| Formula | Symmetry | System | experiment | Method | Remark | Result |
|---|---|---|---|---|---|---|
| AuRhSe2 | R-3m | - | - | r²SCAN | - | energy above hull 15 meV/atom; cohesive energy 3.85 eV/atom; density 8.65 g/cm³; formation energy with spin-orbit coupling -0.359 eV/atom |
| Nb5Au4Si4 | I4/m | - | - | r²SCAN | - | unscreened plasma energy of free electrons 2.70 eV; least unscreened plasma energy over polarisations 2.47 eV; lowest plasmon 19.07 eV; sunlight absorbed by an opaque piece 46 %; daylight through a 10 nm film 23 %; width of hyperbolic range 0.00 eV |
| TiWSi₂O₈ | Pmm2, #25 | SL with (m, n) = (2, 2) | - | r²SCAN | - | magnetic moment 0.01 μB/atom |
| SmAu2In | Fm-3m | (111) surface, ending in In over Au and, on the other side, ending in Au over Sm | - | r²SCAN | - | mean surface energy 1.06 J/m²; mean tensile surface stress averaged over directions 1.4 N/m |
| Sc₆MnZn₅ | Immm, #71 | - | - | r²SCAN | - | mean Bader charge (Sc) 1.42 e; mean Bader charge (Mn) -1.19 e; mean Bader charge (Zn) -1.46 e |
| La₃YO₆ | Ia-3, #206 | - | - | G0W0 from r²SCAN | - | calculated band gap by G0W0 5.05 eV |
| LaGaP | C2/m, #12 | - | - | r²SCAN+rVV10 | - | colour CIELAB (L*) 60; colour CIELAB (a*) 0.00; colour CIELAB (b*) -8; colour CIELAB (C*) 8 |
| Ca4Ge5Si2 | P2/m | - | - | r²SCAN | - | nearest neighbours (Si–Si) 2.32 Å; nearest neighbours (Ge–Si) 2.42 Å; nearest neighbours (Ge–Ge) 2.55 Å; nearest neighbours (Ca–Ge) 3.07 Å |
| SrLa₃Y₃HfO₁₂(110) | P1, #1 | - | - | r²SCAN | - | surface energy 1.27 J/m2 |
| PtTe | P4₂/mmc, #131 | - | PtTe (orthorhombic): band gap 0 eV (a metal, no gap) | HSE | - | calculated band gap 0.00 eV |
| YZnNiSn2 | I-4m2 | - | - | r²SCAN | without LO-TO splitting | highest zone-center phonon 210 cm-1 |
| La₃SbTe₂ | P-3m1, #164 | - | - | r²SCAN+rVV10 | - | unscreened plasma energy of free electrons 4.13 eV; least unscreened plasma energy over polarisations 3.93 eV; lowest plasmon 10.55 eV; sunlight absorbed by an opaque piece 60 %; daylight through a 10 nm film 58 %; width of hyperbolic range 0.00 eV |
| Sr₈RhAgAu₂ | P2/m, #10 | - | - | r²SCAN | - | mean Bader charge (Sr) 1.13 e; mean Bader charge (Rh) -2.76 e; mean Bader charge (Ag) -1.93 e; mean Bader charge (Au) -2.18 e |
| Fe₂RhPd₂ | C2/m, #12 | - | - | r²SCAN | - | resistivity times mean free path along worst axis 12.9 ×10⁻¹⁶ Ω m²; spin polarisation of current 55 % |
| ScRh₂Ge₂ | I4/mmm, #139 | - | - | r²SCAN | - | permittivity at 633 nm (ε1) 2.0; permittivity at 633 nm (ε2) 18 |
| V₅W₁₁ | P4/mmm, #123 | v_W⁰ (site 4 of 4), V-rich case, periodic cell with 32 atoms | - | LDA | doubtful: it includes the strain energy of another functional's geometry | formation energy 4.55 eV |
| Ba₄BiAsO₈ | Cmmm, #65 | -0.75% [100] uniaxial strain | - | HSE | - | lowest optical phonon at the zone centre (negative if imaginary) -40.99 cm⁻¹ |
| delafossite cuprous ferrite | R-3m, #166 | - | formation enthalpy -127.3 kcal/mol (single crystal, 298 K) | revPBE+D3 | - | formation energy -0.76 eV/atom |
| Ca₂Fe₃O₈ | P-1, #2 | V_Fe⁰, Wyckoff position 2i (0.49, 0.29, 0.02), Fe-rich limit | - | r²SCAN+U | - | formation energy 6.14 eV |
| ordered Sr₀.₅Ca₀.₅Pd | P4/mmm, #123 | - | - | r²SCAN | - | permittivity at 633 nm (ε1) -11; permittivity at 633 nm (ε2) 12 |
| Ti₄Cu₃ | I4/mmm, #139 | - | - | MACE-MPA-0 (machine-learned potential) | - | volume 14.8 Å³/atom |
| ZrS₂ (0001) covered by Cu₁₅Si₄ (110) | - | - | - | r²SCAN+rVV10 | - | shortest distance across 2.25 Å; interface dipole -0.943 eV |
| Na2TlInF6 | R3 | - | - | r²SCAN | - | distance to the next valence band 1.74 eV |
| zirconium trisulfide (ZrS₃) | P2₁/m, #11 | - | - | HSE06+D3 | - | shortest distance from Zr to its first shell of neighbours 2.595 Å; longest distance from Zr to its first shell of neighbours 2.715 Å |
| hafnium germanate (HfGeO₄) | I4₁/amd, #141 | absolute temperature 600 K | - | r²SCAN | - | cubic forces at classical thermal displacements percent of harmonic 18; four phonon percent of heat carrying phonons scattering 9; tunnelling percent of conductivity 9 |
| CuUI6 | C2 | - | - | r²SCAN+rVV10 | - | energy above hull 0.0 meV/atom; cohesive energy 3.10 eV/atom; density 5.66 g/cm³; formation energy with spin-orbit coupling -0.755 eV/atom |
| Cu(111) on TaC(001) (rock salt structure) | - | - | - | r²SCAN+rVV10 | - | work of separation 2.53 J/m²; work of adhesion (at most twice the metal's surface energy) 2.53 J/m²; contact angle 68.7 degrees; spacing 2.27 Å |
| ZrP₂O₅F₄(101) | P2₁/m, #11 | - | - | r²SCAN+rVV10 | - | surface energy 0.14 J/m2 |
| zircon-type EuCrO₄(100) | - | 3.6 Å slab | - | r²SCAN | - | magnetic moment 1.17 μB/atom |
| corundum (alumina) | - | (N_O + Hᵢ) complex | - | r²SCAN | N_O–H_i(+4) may not be converged; the host may rearrange around N_O–H_i(+4) | metastable transition level above valence band (+4/+3) -0.41 eV |
| La3ZnGa3Ge2 | P-62m | - | - | r²SCAN | - | plasma frequency 2.10 eV; rms Fermi velocity 3.81 ×10⁵ m/s; resistivity times mean free path 46.3 ×10⁻¹⁶ Ω m²; lowest plasma frequency 1.93 eV; highest plasma frequency 2.18 eV; resistivity times mean free path along best axis 43.5 ×10⁻¹⁶ Ω m² |
| C₂₂H₁₂MnO₈ | P-1, #2 | absolute temperature 300 K | - | r²SCAN+rVV10 | - | lattice thermal conductivity within one 100 nm grain (a) 1.5 W/(m K); lattice thermal conductivity within one 100 nm grain (b) 2.1 W/(m K); lattice thermal conductivity within one 100 nm grain (c) 1.9 W/(m K) |